[r2SCAN meta-GGA] Pd3Hg [I4/mmm]: density of electronic states at εF = 0.56 per eV per atom
[r2SCAN+rVV10] rock-salt NdS(100)/cubic BP(100) stack: minimum interfacial distance = 2.81 Å
[HSE06 hybrid DFT] cubic perovskite KNiF₃(110) slab, outermost layer a half-occupied layer of F, subsurface KNiF, from the bulk band edges: surface electron affinity (EA) = 2.56 eV
[r2SCAN+rVV10] Bi1 Cu1 Hf1 [I4/mmm]: number of electrons in occupied 5d states per Hf atom = 3.2, occupied Hf 5d band centre relative to EF = -2.26 eV, number of electrons in occupied 3d states per Cu atom = 9.7, occupied Cu 3d band centre relative to EF = -3.55 eV, number of electrons in occupied 6s states per Bi atom = 1.8, occupied Bi 6s band centre relative to EF = -11.04 eV
[HSE06, on the structure from r2SCAN+rVV10] Sc2TiO5 [Cmc21]: high-frequency dielectric constant (HSE06) = 4.04
[DFT-LDA] half-Heusler HfPtPb (remark: without LO-TO splitting): highest phonon wavenumber at q = 0 (without LO–TO splitting) = 158 cm^-1
[DFT-LDA] Ti₂ZnN MAX phase: magnetization M = 0.00 μ_B/atom
[r2SCAN meta-GGA] BeCd3S4 [I-42m]: cell volume per atom = 22.1 Å³ per atom
[r2SCAN+rVV10 with HSE06 band edges] Cu(001) bonded to CaTiO₃(001) (orthorhombic perovskite type): electron barrier height = 0.227 eV
[r2SCAN meta-GGA] Ge1 Sn1 V6 [Amm2]: plasma frequency ωp = 2.41 eV, root-mean-square Fermi velocity = 2.05 ×10⁵ m/s, product of resistivity and mean free path = 19.2 ×10⁻¹⁶ Ω m², ωp,min = 2.07 eV, plasma frequency along the direction where it is highest = 2.61 eV, product of bulk resistivity and mean free path (ρ0λ) along the optimal axis = 17.0 ×10⁻¹⁶ Ω m²
[r2SCAN meta-GGA] Mn1 N2 Zr1 [P3m1]: shear modulus of elasticity = 78 GPa, tensile modulus = 203 GPa
[r2SCAN meta-GGA] Ba5 In1 Ir1 [C2/c]: calculated Eg^SOC = 0.00 eV